DFT results

Ta$_6$CN$_5$ in P2/m, #10 was studied in PET-MAD-S 1.6 (machine-learned potential), where its unit cell volume equals 129.8 Å³ and its number of atoms in the cell equals 12.
quaternary Heusler MnCoNiAl was studied in HISS, where its conventional cell volume equals 196.6 Å³, its number of formula units Z equals 4 and its volume per atom equals 12.29 Å³.
NaBaP in P-62m, #189 was studied in MACE-MPA-0+D3(BJ) (machine-learned potential), where its conventional cell volume equals 246.4 Å³, its number of formula units Z equals 3 and its volume per atom equals 27.38 Å³.
Within EAM (force field), Ag$_3$Cu in P4/mmm, #123 is found to have a volume of the unit cell (Z = 1) of 64.12 Å³.
Within PBEsol, BaCdS2O8 in P-1 is found to have a volume of the conventional unit cell of 160.3 Å³ and a number of formula units Z of 1.
SrBi2HfO6 in R3 was studied in r2SCAN, where its unit-cell volume (hexagonal axes) equals 469.3 Å³ and its number of atoms in the cell equals 30.
SrMg3Au in P21/m was studied in r2SCAN, where its unit cell volume (Z = 2) equals 256.1 Å³.
La$_6$Ag$_3$N in P2$_1$/c, #14 was studied in r2SCAN, where its volume of the conventional unit cell equals 588.2 Å³ and its number of formula units Z equals 2.
Within MACE-MPA-0 (machine-learned potential), LaYFe$_2$O$_6$ in R32, #155 is found to have a cell volume V (hexagonal axes, Z = 3) of 365.4 Å³.
Within r2SCAN, RbLaHf$_2$O$_6$ in I-42m, #121 is found to have a cell volume of 277.2 Å³ and a number of formula units Z of 2.
Within r2SCAN, potassium metathioborate in R-3c, #167 is found to have a unit cell volume (hexagonal axes, 72 atoms) of 1789 Å³.
Ba$_3$CaPb$_2$O$_9$ in P-3m1, #164 was studied in r2SCAN, where its cell volume (Z = 1) equals 243.3 Å³.
TaMo$_3$ in Pm-3n, #223 was studied in r2SCAN, where its volume of the unit cell equals 131.8 Å³, its number of atoms in the cell equals 8 and its volume per atom equals 16.47 Å³.
Within PBEsol, La$_3$Y$_3$P$_2$S$_4$ in Cm, #8 is found to have a unit cell volume of 553.1 Å³, a number of atoms in the cell of 24 and a volume per atom of 23.04 Å³.
C15 LuRh2 in Fd-3m was studied in r2SCAN, where its unit cell volume equals 407.8 Å³ and its number of atoms in the cell equals 24.
PbBi$_3$O$_7$ in C222$_1$, #20 was studied in r2SCAN, where its volume of the conventional unit cell (Z = 4) equals 673.2 Å³.
rock-salt sodium hydride was studied in LDA, where its unit cell volume equals 103.2 Å³ and its number of formula units Z equals 4.
TaSnSe$_4$ in P2/m, #10 was studied in rev-vdW-DF2, where its volume of the unit cell (Z = 1) equals 149.9 Å³.
Ag$_2$In in P6$_3$/mmc, #194 was studied in AM05, where its volume of the unit cell (Z = 2) equals 110.9 Å³ and its volume per atom equals 18.48 Å³.
Within LDA, AsB3O6 in C2 is found to have a unit cell volume (Z = 2) of 208.9 Å³ and a volume per atom of 10.45 Å³.
Within PET-OMAD-S (machine-learned potential), WMoO6 in Cmm2 is found to have a volume of the conventional unit cell (32 atoms) of 446.8 Å³ and a volume per atom of 13.96 Å³.
VMo$_3$ in Fm-3m, #225 was studied in MS-PBEl, where its unit cell volume (16 atoms) equals 240.1 Å³.
Within HSE06, CaGeP$_2$ in I-42d, #122 is found to have a cell volume V (Z = 4) of 369.9 Å³ and a volume per atom of 23.12 Å³.
Within HSE06, InGaP$_2$ in R3m, #160 is found to have a cell volume (hexagonal axes) of 552.2 Å³ and a number of atoms in the cell of 24.
Zr$_2$CN in R-3m, #166 was studied in PET-OMAD-S (machine-learned potential), where its conventional cell volume (hexagonal axes) equals 147.0 Å³ and its number of atoms in the cell equals 12.
Sb2OSSe in C2/m, no. 12 was studied in rVV10, where its volume of the conventional unit cell (20 atoms) equals 476.6 Å³.
Within PBE, MgPd$_2$Sn in Fm-3m, #225 is found to have a volume of the unit cell (16 atoms) of 275.0 Å³ and a volume per atom of 17.19 Å³.
Within r2SCAN, aluminium diboride in P6/mmm, #191 is found to have a cell volume V (Z = 1) of 25.29 Å³ and a volume per atom of 8.430 Å³.
Within PET-MAD-S 1.6 (machine-learned potential), ZrWSi in Pnma is found to have a unit cell volume of 202.2 Å³, a number of formula units Z of 4 and a volume per atom of 16.85 Å³.
Within LDA, YGa2AlP4 in Pm is found to have a unit cell volume of 176.9 Å³, a number of formula units Z of 1 and a volume per atom of 22.11 Å³.
CsRbIn$_2$O$_2$ in Cm, #8 was studied in LDA, where its conventional cell volume equals 292.7 Å³ and its number of atoms in the cell equals 12.
Within PW91, Bi$_2$ScAlO$_6$ in P4/mmm, #123 is found to have a unit cell volume of 122.2 Å³ and a number of formula units Z of 1.